Crystal, Symmetry, System, Method, Result
GaNiIr₂, Fm3̄m, -, r2SCAN, interband part of Im ε(ω) at a photon energy of 3 eV 17; interband part of Im ε(ω) at a photon energy of 5 eV 7.4
CaRe₃(OH)₃S₄·3H₂O, P3̄, -, r2SCAN+rVV10, hole effective mass in the ab plane 11 m₀; hole effective mass along the c axis 16 m₀
GaSb–In₀.₂₅Ga₀.₇₅As₀.₆₂₅Sb₀.₃₇₅ heterointerface on GaSb(001), -, -, HSE06+SOC, E_c(second layer) - E_c(first layer) -0.578 eV; E_v(first layer) - E_v(second layer) 0.130 eV; calculated E_g(first layer) 0.589 eV; calculated E_g(second layer) 0.141 eV
Rh₂Th, P6₃/mmc, -, r2SCAN, reflectance trough wavelength 520 nm; dip reflectance 52 %
Zn₂K₂Si₈O₁₉, C2, 300 K, r2SCAN, median group velocity of heat-carrying phonons 1.8 km s⁻¹
ordered Hf₀.₂Zr₀.₈Se₂, P3̄m1, -, rVV10, mean atomic volume 26.0 Å^3/atom
BaAu2GaAl, I-4m2, -, r2SCAN, unscreened plasma frequency 5.18 eV; square root of the mean-square Fermi velocity 6.53 ×10⁵ m/s; electrical resistivity times electron MFP 13.1 ×10⁻¹⁶ Ω m²; minimum plasma energy ħω_p 3.72 eV; maximum plasma frequency 5.77 eV; best-axis ρλ 10.6 ×10⁻¹⁶ Ω m²
C₂₀H₁₃NO₂, P2₁, -, HSE06, calculated min. direct gap 2.88 eV; calculated band gap in the presence of spin-orbit coupling 2.76 eV